First-principles data

RbZnBrCl2 in Pnma by r²SCAN+rVV10 => ΔE_f -1.68 eV per atom
Cs3Cl2I in P-3m1, no. 164 by HSE06 => ΔE_f -1.96 eV per atom
Fe5InAl4 in P4/mmm, no. 123 by LDA (remark: doubtful: it includes the strain energy of another functional's geometry) => ΔE_f -0.24 eV per atom
LiAsO3 in C2/c by r²SCAN => ΔE_f -1.68 eV per atom
Ba2CuAu3Sn4 in P-4m2, no. 115 by r²SCAN => ΔE_f -0.57 eV per atom
KGa2Cl7 in Pna21, no. 33 by r²SCAN+rVV10 => ΔE_f -1.63 eV per atom
Y4Au2Zn in R-3m, no. 166 by r²SCAN => ΔE_f -0.60 eV per atom
Cs2Ce2S5 in Cmce, no. 64 by r²SCAN+rVV10 => ΔE_f -1.90 eV per atom
Sr3Ga2O6 in R-3c by LDA (remark: doubtful: it includes the strain energy of another functional's geometry) => ΔE_f -2.62 eV per atom
Y3LuCo4C4 in I-42m by PBEsol => ΔE_f -0.36 eV per atom
RbBaAs in P63/mmc, no. 194 by PET-OMat-S (machine-learned potential) => ΔE_f -0.72 eV per atom
ZnAlB4 in P6/mmm, no. 191 by TM => ΔE_f 0.04 eV per atom
GdYbCd2 in Fm-3m, no. 225 by r²SCAN => ΔE_f -0.38 eV per atom
La5YP2As4 in C2/m, no. 12 by PBEsol => ΔE_f -1.54 eV per atom
LiReO2F4 in P-421m, no. 113 by r²SCAN+rVV10 => ΔE_f -2.45 eV per atom
Ca3Ni2Ga4 in C2/m, no. 12 by r²SCAN => ΔE_f -0.48 eV per atom